Calculated properties

| crystal | symmetry | method | remark | result |
|---|---|---|---|---|
| In8IrLa2 | P4/mmm | r2SCAN meta-GGA | - | DOS at E_F with SOC 0.39 per eV per atom |
| Ti2Ge | I4/mcm | PET-OMat-S (machine-learned potential) | - | cell volume per atom 16.4 Å^3/atom |
| YBi2InO6 | P21/c | r2SCAN meta-GGA | - | energy above the hull (EAH) 57 meV atom⁻¹; atomization energy per atom 4.85 eV per atom; mass per unit volume 8.29 g/cc; spin-orbit-corrected formation energy per atom -1.943 eV per atom |
| ZnGdTlSe3 | Cmcm | r²SCAN+rVV10 | - | energy above the hull (EAH) 31 meV atom⁻¹; atomization energy per atom 4.03 eV per atom; mass per unit volume 6.84 g/cc; spin-orbit-corrected formation energy per atom -1.266 eV per atom |
| FeNi14Al | Amm2 | r2SCAN meta-GGA | - | orbital-resolved DOS at E_F for Fe 3d (eV⁻¹ per Fe atom) 0.70; orbital-resolved DOS at E_F for Ni 3d (eV⁻¹ per Ni atom) 1.03; orbital-resolved DOS at E_F for Al 3p (eV⁻¹ per Al atom) 0.23 |
| β-Ta2N(10-10) grown on cubic ZnS(110) | - | r²SCAN+rVV10 | this method failed a lab check: work of separation | W_sep 1.93 J m-2 |
| amorphous Sn0.49In0.35Ge0.16O1.82 | - | r²SCAN+rVV10 | a learned potential made the glass | optical dielectric constant 4.22; static dielectric constant ε_0 14.3 |
| PuKGeSe4 | P21 | r²SCAN+rVV10 | - | calculated bandgap 0.81 eV |